Calculated properties

Formula & Symmetry & System & Theory & Remark & Result \\
\hline
SrV4O9 & P4/n, No. 85 & (001) surface plane, Sr-terminated, with 4 O and 4 V beneath, from the bulk band edges & r2SCAN+U & - & surface ionization energy 3.65 eV \\
MgPd4PtAs & P4/mmm, No. 123 & - & DFT-r2SCAN & - & interband ε2 (0.5 eV) 23; interband ε2 (0.75 eV) 48; interband ε2 (1 eV) 33; interband ε2 (1.25 eV) 42; interband ε2 (1.5 eV) 36; interband ε2 (2 eV) 23 \\
Al (100)/1L-MoSSe (Se side down) & - & - & r2SCAN+rVV10 with HSE06 band edges & this method failed a lab check: a barrier's change between two contacts, against spectra & electron barrier 0.835 eV; hole barrier 1.113 eV \\
HfTi3N2 & Amm2, No. 38 & (010) surface plane & the study of adsorption in HSE06+D4 (starting from r2SCAN's structures) & - & adsorption energy of O by HSE06+D4 -3.22 eV \\
GaN & - & O_{N}-B_{Ga} & DFT-r2SCAN & - & lowest energy found relative to the nearest pair (charge +1, 3.23 Å apart) 0.44 eV; lowest energy found relative to the nearest pair (charge +1, 3.73 Å apart) 0.47 eV; lowest energy found relative to the nearest pair (charge +1, 3.74 Å apart) 0.47 eV; lowest energy found relative to the nearest pair (charge +1, 4.54 Å apart) 0.50 eV \\
YPtAl4Ge2 & R-3m & - & DFT-r2SCAN & - & field gradient Vzz (Y) 1.05 ×10²¹ V/m²; field gradient's asymmetry (Y) 0.00; field gradient Vzz (Ge) -2.32 ×10²¹ V/m²; field gradient's asymmetry (Ge) 0.00; quadrupole coupling size (Ge) 11.0 MHz; highest NQR line (Ge) 1.83 MHz \\
Cs2NaNbF6 & Fm-3m, No. 225 & - & DFT-r2SCAN & - & electron density of states mass 11 m_e; effective density of conduction states at 300 K 9e+20 per cm³; distance to the next conduction band of its spin 0.93 eV; hole density of states mass 47 m_e; effective density of valence states at 300 K 8.1e+21 per cm³; distance to the next valence band of its spin 0.00 eV \\
Cs2PbCdO4 & I-4, No. 82 & - & r2SCAN shifted to the HSE06 gap & - & theoretical onset above band gap 0.03 eV; onset of direct absorption at 10 per μm 2.98 eV; direct absorption at 589 nm 0.00 per μm; efficiency of an ideal solar cell 0.5 μm thick by direct absorption 14.4 % \\
YSc5P6 & C2/m, No. 12 & - & DFT-HSE06 & - & theoretical band gap 0.00 eV \\
Sn2MoSiO6 & R3, No. 146 & - & r2SCAN+rVV10 & - & lattice constant a 5.004 Å; lattice constant c 20.29 Å; density 5.180 g/cm³; mean distance to the nearest neighbour 1.883 Å; mean distance from Sn to its 3 nearest neighbours 2.138 Å \\
BaAg2TiO4 & I222, No. 23 & - & DFT-HSE06 & - & theoretical band gap 2.03 eV \\
SrCa5Cd4 & P4/mmm & - & DFT-r2SCAN & - & unscreened plasma energy of free electrons 4.66 eV; least unscreened plasma energy over polarisations 3.98 eV; lowest plasmon 8.57 eV; plasmonic quality −ε1/ε2 at 633 nm 0.92; sunlight absorbed by an opaque piece 31 %; daylight through a 10 nm film 50 % \\
ZrNb2CN2 & P-3m1 & Hf substituting for Zr, 1 in 4 & mBEEF & - & density of states within about 0.4 eV of the Fermi level 0.372 states/eV per atom \\
Sr2NiRhO6 & Fm-3m & - & r2SCAN+U & - & field gradient Vzz (Sr) 0.33 ×10²¹ V/m²; field gradient's asymmetry (Sr) 0.00; quadrupole coupling size (Sr) 2.40 MHz; highest NQR line (Sr) 0.400 MHz; field gradient Vzz (Ni) -0.079 ×10²¹ V/m²; field gradient's asymmetry (Ni) 0.00 \\
CaZn2 & Imma, No. 74 & - & vdW-DF-cx & - & bulk modulus 51 GPa \\
MgHgSe2 & Cm, No. 8 & - & r2SCAN+rVV10 & - & highest phonon frequency 315 cm-1; highest longitudinal phonon frequency at gamma 315 cm-1; mean phonon frequency 147 cm-1; Debye temperature of the mean phonon frequency 281 K; widest phonon gap 88 cm-1; zero point energy 27.3 meV/atom \\